Sr2UMoO6 in P21/c; r2SCAN+U; formation energy relative to the convex hull 0.0 meV atom⁻¹; calculated density 6.98 g/cm^3
BrS2Ta in #63; r2SCAN+rVV10; formation energy relative to the convex hull 20 meV atom⁻¹; cohesive energy of the solid 5.04 eV per atom; calculated density 6.50 g/cm^3; ΔEf with SOC -1.037 eV per atom
Br6InNa5 in #12; r2SCAN+rVV10; formation energy relative to the convex hull 31 meV atom⁻¹; cohesive energy of the solid 3.03 eV per atom; calculated density 3.57 g/cm^3
B2Mg3Mn3O10 in #1; r2SCAN+U; formation energy relative to the convex hull 10 meV atom⁻¹; calculated density 3.97 g/cm^3; vs experiment: B2Mg3Mn3O10 (pinakiolite, C2/m): density 3.88 g/cm³